First-principles data

r2SCAN run on hibonite (CA6), O 1s core-level photoemission, reference: IrO2, in space group 136 finished: E_B measured from E_VBM = 529.43 eV, ΔBE = -0.57 eV, ΔBE (initial-state contribution) = -3.30 eV, final-state contribution to the CLS = 2.73 eV
r2SCAN run on WIn2O4 in P-3m1, W 4f core-level photoemission, reference: tungsten, in space group 229 finished: E_B measured from E_VBM = 33.56 eV, ΔBE = 2.16 eV, ΔBE (initial-state contribution) = 0.70 eV, final-state contribution to the CLS = 1.46 eV
r2SCAN run on SrNb2O6 in P-31m, Sr 3d core level, reference: strontium, in space group 225 finished: E_B measured from E_VBM = 130.83 eV, ΔBE = -3.37 eV, ΔBE (initial-state contribution) = -5.25 eV, final-state contribution to the CLS = 1.88 eV
HSE06 run on ScY3O6 in R-3, Y 3d5/2 core-level photoemission finished: E_B measured from E_VBM = 152.79 eV
r2SCAN run on γ-MnO2 in C2/m, O 1s core level, reference: IrO2, in space group 136 finished: E_B measured from E_VBM = 528.73 eV, ΔBE = -1.27 eV, ΔBE (initial-state contribution) = -1.82 eV, final-state contribution to the CLS = 0.55 eV
r2SCAN run on CdMg2Se3 in Cc, Mg 2p core-level photoemission, reference: magnesium, in space group 194 finished: E_B measured from E_VBM = 49.23 eV, ΔBE = -0.27 eV, ΔBE (initial-state contribution) = -1.60 eV, final-state contribution to the CLS = 1.34 eV
HSE06 run on copper(II) molybdate-III, Mo 3d5/2 core-level photoemission finished: E_B measured from E_VBM = 228.67 eV
r2SCAN+U run on A-phase vanadium(IV) oxide in P4/ncc, O 1s core-level photoemission finished: E_B measured from E_VBM = 529.32 eV
r2SCAN run on Ca2Ga2O5 in Ima2, Ca 2p core level, reference: calcium, in space group 225 finished: E_B measured from E_VBM = 344.49 eV, ΔBE = -1.71 eV, ΔBE (initial-state contribution) = -4.30 eV, final-state contribution to the CLS = 2.59 eV
HSE06 run on In8As7P in F-43m, In 3d5/2 core-level photoemission finished: E_B measured from E_VBM = 441.25 eV
r2SCAN run on CdCu2SiS4 in Pmn21, Si 2p core-level photoemission, reference: silicon, in space group 227 finished: E_B measured from E_VBM = 101.09 eV, ΔBE = 2.30 eV, ΔBE (initial-state contribution) = 1.92 eV, final-state contribution to the CLS = 0.39 eV
HSE06 run on Cd4Te3Se in P-43m, Se 3d5/2 core-level photoemission finished: E_B measured from E_VBM = 52.60 eV
HSE06 run on gamma-gallium(II) selenide, Se 3d5/2 core-level photoemission finished: E_B measured from E_VBM = 53.48 eV
HSE06 run on ScAlN2 in Pmc21, Sc 2p3/2 core level finished: E_B measured from E_VBM = 397.30 eV
HSE06 run on AZTS in I-42m, S 2p3/2 core-level photoemission finished: E_B measured from E_VBM = 160.84 eV
HSE06 run on CaAl2O4 in P21/c, Ca 2p3/2 core level finished: E_B measured from E_VBM = 343.14 eV
r2SCAN run on BaCu2SnS4 in P3121, Ba 3d core level, reference: barium, in space group 229 finished: E_B measured from E_VBM = 780.04 eV, ΔBE = -0.46 eV, ΔBE (initial-state contribution) = -1.80 eV, final-state contribution to the CLS = 1.34 eV
r2SCAN+U run on Sr2CoMoO6 in C2/m, Co 2p3/2 core level finished: E_B measured from E_VBM = 780.45 eV
HSE06 run on Cu3BaO4 in Cmmm, O 1s core-level photoemission finished: E_B measured from E_VBM = 527.55 eV
HSE06 run on chalcopyrite zinc germanium diarsenide in I-42d, Zn 2p3/2 core-level photoemission finished: E_B measured from E_VBM = 1018.63 eV
HSE06 run on HfZrO4 in P-4m2, O 1s core level finished: E_B measured from E_VBM = 526.30 eV
r2SCAN run on Cu2AgAsS4 in I-42m, As 3d core-level photoemission, reference: arsenic, in space group 166 finished: E_B measured from E_VBM = 42.90 eV, ΔBE = 1.20 eV, ΔBE (initial-state contribution) = 1.13 eV, final-state contribution to the CLS = 0.07 eV